Simulation summary

Crystal	Symmetry	Theory	Remark	Total magnetization per formula unit [μB]
YAgMnCl6	P-31c	r2SCAN+U+rVV10	-	0.00
Au3TlIn8	Pm-3m	r2SCAN	-	0.00
Ni9ZnBi2	P4/mmm	r2SCAN-L	another spin order may be lower	0.67
Rb2CeYSe4	P2/m	r2SCAN+rVV10	-	0.00
Y3NTe3	Pnma	r2SCAN+rVV10	-	0.00
sodalite-type Sr4Al6O12Se	-	r2SCAN	-	0.00
K4PdPtTe4	Pmmm	r2SCAN	-	0.00
NbRe2Se2Te4	P3m1	LDA	-	0.00
MnFeS2	Pccm	PBEsol	the magnetic order is undecided	0.75
Hf2Ga	I4/mcm	r2SCAN+rVV10	-	0.00
ScNiSi	C2/m	r2SCAN	-	0.00
TiMo3S2Se4Te2	P3m1	r2SCAN+rVV10	another spin order may be lower	1.21
V2HfMoS8	Cmmm	PBE	another spin order may be lower	2.13
LiGaF3	P-1	r2SCAN	-	0.00
Zr3Ta2C5	C2/m	r2SCAN	-	0.00
ScSb3S6	Cmc21	r2SCAN	-	0.00
silicon disulfide	P21/c	optB86b-vdW	-	0.00
Sr2MnHfO6	I4/m	r2SCAN+U	-	0.00
lithium dihydrogen arsenate	C2/m	r2SCAN+D4	-	0.00
SrMnZr7O16	P1	r2SCAN0	the magnetic order is undecided	5.0
Fr4MnCl6	R-3c	r2SCAN+U+rVV10	the magnetic order is undecided	0.00
LiCaCeCl6	P-31c	r2SCAN+U	-	1.00
AgPb2Zn2GaW2O12	Pm	r2SCAN+U	-	0.00
Sr3MoO6	P21/c	r2SCAN	-	0.00